Task: estimate the r²SCAN result for CoRh(BO3)2 (R-3).
Answer: mean atomic volume 8.4 Å³ per atom

Q: What does r²SCAN give for Cu$_2$ZnO$_3$ (P$\bar{3}$m1, No. 164)?
A: The mean atomic volume is 9.4 Å³ per atom.

Task: estimate the r²SCAN+rVV10 result for K$_2$YInCl$_6$ (Fm$\bar{3}$m, No. 225).
Answer: mean atomic volume 34.5 Å³ per atom

Task: estimate the r²SCAN result for Lu$_2$BN$_2$ (Cmcm, No. 63).
Answer: mean atomic volume 11.9 Å³ per atom